Computed values

r2SCAN+U predicts that CrF3 (R-3c) (T = 600 K) has a phonon frequency below which 50% of the heat is carried for a grain size of 100 nm of 111 cm⁻¹ and a phonon frequency below which 90% of the heat is carried for a grain size of 100 nm of 371 cm⁻¹.
r2SCAN+rVV10 gives InAsTe3 (P2_1/m) (T = 300 K) a phonon frequency below which 50% of the heat is carried for a grain size of 100 nm of 32 cm⁻¹ and a phonon frequency below which 90% of the heat is carried for a grain size of 100 nm of 90 cm⁻¹.
r2SCAN gives NaLa2RuO6 (P2_1/c) (T = 600 K) a phonon frequency below which 50% of the heat is carried for a grain size of 100 nm of 54 cm⁻¹ and a phonon frequency below which 90% of the heat is carried for a grain size of 100 nm of 188 cm⁻¹.
r2SCAN predicts that Zr2O(AsO4)2 (C2/m) (at 300 K) has a phonon frequency below which 50% of the heat is carried for a grain size of 100 nm of 78 cm⁻¹ and a phonon frequency below which 90% of the heat is carried for a grain size of 100 nm of 289 cm⁻¹.